Calculated properties

r²SCAN + SOC run on Cu2CdSnTe3Se [Cm], electron carriers (remark: The undoped crystal's own electrons and holes change the coefficient by 10 μV/K or more up to 10¹⁹ per cm³ at 300 K, up to 10¹⁹ at 600 K and up to 10²⁰ at 900 K, and the second set's often at heavier doping and lower temperature too. Those values hang on the gap, and on giving electrons and holes the same relaxation time. r2SCAN usually makes a gap too narrow. HSE06 gives these bands a gap of 0.51 eV) finished: (PF/τ)_max (300 K) = 2.6 ×10¹⁰ W/(m K² s), (PF/τ)_max (600 K) = 8.9 ×10¹⁰ W/(m K² s), (PF/τ)_max (900 K) = 16 ×10¹⁰ W/(m K² s)
PBEsol run on Ca6HfSe2S6 [Fm-3m] finished: formation energy from the elements = -2.03 eV atom⁻¹
HSE06 run on TlAlSe2 [I4/mcm] finished: electronic contribution to the dielectric constant = 7.48, refraction index = 2.73, birefringence Δn = 0.117, electronic zero-frequency reflectivity R(0) = 0.216, αe = 16.9 Å³ per formula unit
HSE06 + SOC run on SrZr4(PO4)6 [R-3], electrons (remark: The electrons are so heavy that they may hop rather than move in bands, which the calculation assumes) finished: thermopower S with 1e+18 carriers/cm³ at 600 K = -763 μV/K, thermopower S with 1e+19 carriers/cm³ at 600 K = -564 μV/K, thermopower S with 1e+20 carriers/cm³ at 600 K = -366 μV/K, thermopower S with 1e+21 carriers/cm³ at 600 K = -165 μV/K
r²SCAN run on Mn2Fe2Ni2GaAl [P-4m2] finished: interband contribution to ε2 at 3 eV = 15, interband contribution to ε2 at 5 eV = 7.2
HSE06 on a learned potential's paths run on Pr(HF)(BF4)2F [P21/m], H migration by the vacancy mechanism, charge: 1, path: the easiest finished: activation barrier for hopping = 1.48 eV
r²SCAN run on La3Pd2In3 [P-62m] finished: elastic modulus c11 = 91.8 GPa, elastic modulus c12 = 53.0 GPa, elastic modulus c13 = 56.6 GPa, elastic modulus c33 = 83.4 GPa, elastic modulus c44 = 37.3 GPa
r²SCAN+U run on CuNiF4 [Pc] finished: m*_DOS (electrons) = 16 m_e, Nc at 300 K = 1.6e+21 per cm³, energy offset of the next same-spin conduction band = 2.48 eV, hole effective mass = 12 m_e, mdh* = 14 m_e, effective density of states in the valence band at 300 K = 1.3e+21 per cm³
r²SCAN run on Nb5Si2P [I4/mcm] finished: 4d orbital population per Nb atom (occupied states) = 4.4, EF-referenced center of mass of the occupied Nb 4d partial DOS = -2.85 eV, 3p orbital population per Si atom (occupied states) = 2.8, EF-referenced center of mass of the occupied Si 3p partial DOS = -4.26 eV, 3p orbital population per P atom (occupied states) = 3.5, EF-referenced center of mass of the occupied P 3p partial DOS = -4.94 eV
r²SCAN+rVV10 run on cubic C(100) on a tetragonal Ba4As2O(001) substrate finished: work of separation (WoS) = 0.668 J/m^2, closest atomic contact across the interface = 2.83 angstrom, interfacial dipole = 1.81 eV
r²SCAN run on Lu8Fe2InGa5 [I4/mmm] finished: volumetric mass density = 10.09 g/cm³, mean nearest-neighbour (NN) spacing = 2.948 angstrom, cell length a = 4.781 angstrom, lattice parameter c = 28.43 angstrom, average distance from the Lu site to its first coordination shell = 3.148 angstrom
r²SCAN run on Ca3AlN3 [P63/m] finished: formation energy from the elements = -1.14 eV atom⁻¹